First-principles data

formula & space group & system & functional & remark & result \\
\hline
Pd$_{2}$Cr$_{3}$ & - & film, in (110) orientation,, ~8 Å thick & PBEsol & - & work function 4.9 eV \\
AgRbSe$_{4}$ & No. 19 & oxygen dopant on a selenium site (OSe), Wyck. 4a, frac. coords. 0.19 0.86 0.1, most defect-favoring growth limit & r²SCAN+rVV10 with HSE06 band edges & further charges may be stable & formation energy with Fermi level in mid gap 1.20 eV \\
In$_{2}$ZnAg & No. 166 & - & TM & - & density of states within about 0.2 eV of the Fermi level 0.337 states/eV per atom \\
Zn$_{2}$AuBaGe & No. 107 & - & r²SCAN & - & elastic constant C33 89.47 GPa; elastic constant C44 39.33 GPa; Poisson's ratio (Hill average) 0.296; longitudinal speed of sound in a polycrystal 3.621 km/s; transverse speed of sound in a polycrystal 1.948 km/s; elastic Debye temperature 231.2 K \\
Bi$_{2}$TeS$_{2}$ & No. 62 & - & HSE06 & - & calculated band gap 1.1 eV \\
InTiRu$_{2}$ & No. 123 & 99Ru Mössbauer resonance & r²SCAN & - & isomer shift against Ru metal (Ru) -0.36 mm/s; quadrupole coupling (Ru) -0.18 mm/s; field gradient Vzz (Ru) -2.34 ×10²¹ V/m²; field gradient's asymmetry (Ru) 0.00 \\
Tm$_{2}$GeTe$_{4}$ & No. 13 & - & r²SCAN+rVV10 & - & formation energy -1.1 eV/atom \\
Rh$_{2}$MnNa$_{2}$Se$_{6}$ & No. 12 & - & r²SCAN shifted to the HSE06 gap & - & refractive index at 589 nm (nearly perpendicular to the ab plane) 3.01; refractive index at 589 nm (at 23° from b) 3.65; refractive index at 589 nm (at 23° from a) 4.08 \\
RbLi2(IO3)3 & P21/c & - & r²SCAN & - & hole mass (along a) 2.9 m_e; hole mass (along b) 8.7 m_e; hole mass (normal to the ab plane) 34 m_e \\
Si$_{2}$CN$_{4}$ & No. 41 & - & r²SCAN+D4 & - & static dielectric constant 6 \\
Al$_{8}$IrZr$_{2}$ & No. 123 & - & r²SCAN & - & unscreened plasma energy of free electrons 4.94 eV; least unscreened plasma energy over polarisations 3.57 eV; lowest plasmon 16.84 eV; sunlight absorbed by an opaque piece 42 %; daylight through a 10 nm film 27 %; width of hyperbolic range 0.00 eV \\
ZrSn2S6 & P-3m1 & - & LDA & doubtful: it includes the strain energy of another functional's geometry & formation energy -0.9 eV/atom \\
RbIn2Sn2Cl7 & Imm2 & - & r²SCAN+rVV10 & - & energy above hull 106 meV/atom; cohesive energy 3.13 eV/atom; density 3.40 g/cm³; formation energy with spin-orbit coupling -1.270 eV/atom \\
potassium acid fluoride & No. 166 & - & r²SCAN+D4 & - & calculated band gap 7.4 eV \\
Hg$_{2}$MgNaF$_{8}$ & No. 12 & - & r²SCAN & - & sizes of spin moments (with spin-orbit coupling, Hg) 0.17 μB; net spin moment (with spin-orbit coupling) 0.97 μB per formula unit \\
Bi3Mg2Br4 & P3 & no spin & r²SCAN+rVV10 & - & volume 32 Å³/atom \\